Simulation summary

Compound & Functional & Remark & Average Al Born effective charge Z* [e] & Average O Born effective charge Z* [e] & Average Sr Born effective charge Z* [e] & Average Ti Born effective charge Z* [e] \\
\hline
melt-quenched amorphous Al2O3-SrO-TiO2 (molar ratio 43.9:36:20.1) & r2SCAN+rVV10 & a learned potential made the glass & 2.69 & -1.95 & 2.47 & 3.98 \\